DFT results

According to r2SCAN with HSE06 band edges, a gallium-on-silicon antisite (Ga(Si)) in LiGaSi2O6 clinopyroxene in C2/c, no. 15 (remark: The perfect crystal gains by a distortion that a defect or a carrier set off in another calculation, so it is probably unstable at 0 K, and these numbers are for the undistorted form) has an unpaired electron number in the q = +2 state of 1, an unpaired electron number in the q = +1 state of 0.00, an unpaired electron number in the q = 0 state of 1 and an unpaired electron number in the q = -1 state of 0.00.
According to r2SCAN+rVV10 with HSE06 band edges, Se vacancy in Ba2YAlSe5 in P-1 (site 2i at 0.01 0.76 0.51) (remark: further charges may be stable) has an unpaired electron number in the q = +2 state of 0.00, an unpaired electron number in the q = +1 state of 1 and an unpaired electron number in the q = 0 state of 0.00.
According to r2SCAN+rVV10 with HSE06 band edges, lithium incorporated on the cadmium sublattice (Li(Cd)) in Mg2CdTe3 in Cc, no. 9 (remark: further charges may be stable) has an unpaired electron number in the q = 0 state of 1 and an unpaired electron number in the q = -1 state of 0.00.
According to r2SCAN with HSE06 band edges, an oxygen vacancy defect (Vac(O)) in orthorhombic inverse perovskite Ca3SiO in Pnma, no. 62 (remark: further charges may be stable) has an unpaired electron number in the q = +1 state of 1 and an unpaired electron number in the q = 0 state of 0.00.
According to r2SCAN with HSE06 band edges, Mn on Li's site in ilmenite-type LiNbO3 in R-3 (remark: further charges may be stable) has an unpaired electron number in the q = -2 state of 4, an unpaired electron number in the q = -3 state of 5 and an unpaired electron number in the q = -4 state of 4.
According to r2SCAN with HSE06 band edges, nitrogen incorporated on the oxygen sublattice (N(O)) in russellite Bi2WO6 (Wyck. 4a, frac. coords. 0.23 0.27 0.85) (remark: further charges may be stable) has an unpaired electron number in the q = +3 state of 0.00, an unpaired electron number in the q = +2 state of 1 and an unpaired electron number in the q = -1 state of 0.00.
At the r2SCAN+rVV10 with HSE06 band edges level, interstitial H in α-ZrI2 in P21/m shows an unpaired electron number in the q = +1 state of 0.00 and an unpaired electron number in the q = 0 state of 1.
According to r2SCAN+rVV10 with HSE06 band edges, a hydrogen vacancy defect (Vac(H)) in C18H6F6N2O4 in P21/c, no. 14 (4e Wyckoff site, (x, y, z) = (0.23, 0.73, 0.07)) (remark: further charges may be stable) has an unpaired electron number in the q = 0 state of 1.